First-principles data

Er3Ru4Si12 (Cmce) was studied in DFT-r2SCAN, where its states at the Fermi level per eV per atom of its element (Er 5d) equals 0.28, its states at the Fermi level per eV per atom of its element (Ru 4d) equals 0.27 and its states at the Fermi level per eV per atom of its element (Si 3p) equals 0.10.